Computed values

When Mg₂Rh₅ZnP₂ (P4/mbm, tetragonal) is calculated with r²SCAN, the resistivity times mean free path along worst axis is 48.0 ×10⁻¹⁶ Ω m².

We ran r²SCAN+rVV10 on Y₆GaBi₂ (P-62m, hexagonal) and found that its resistivity times mean free path along worst axis is 71.1 ×10⁻¹⁶ Ω m² and its spin polarisation of current is 8 %.

When Sr₂Au₆SnSi (Pmmn, orthorhombic) is calculated with r²SCAN, the resistivity times mean free path along worst axis is 28.2 ×10⁻¹⁶ Ω m².

When MnNi₄Zn (C2/m, monoclinic) is calculated with r²SCAN, the resistivity times mean free path along worst axis is 12.0 ×10⁻¹⁶ Ω m² and the spin polarisation of current is 68 %.